Compound & Symmetry & Method & Result \\
\hline
MgCd$_{4}$STe$_{4}$ & R3m & HISS & unit cell volume (hexagonal axes) 973.4 Å³; number of atoms in the cell 30 \\
TeO$_{2}$ & Ima2 & HSE06 & unit-cell volume 411.4 Å³; number of formula units Z 8 \\